{"formula": "LiLuC2O6", "sg": "R-3, no. 148", "case": "ε_[0001] = +1.6%, uniaxial", "xc": "rMS-RPBEl", "calculated smallest direct gap [eV]": 5.376}
{"formula": "SrPdF6", "sg": "R-3m, no. 166", "xc": "SOGGA11-X", "calculated smallest direct gap [eV]": 6.893}